According to DFT-r2SCAN, rhombohedral Si7BC7N (space group R3m, no. 160) has a unit cell volume (hexagonal axes, Z = 3) of 476.2 Å³. According to N12, orthorhombic mercury selenide (space group Pmmn, no. 59) has a unit cell volume (12 atoms) of 389.8 Å³ and a volume per atom of 32.48 Å³.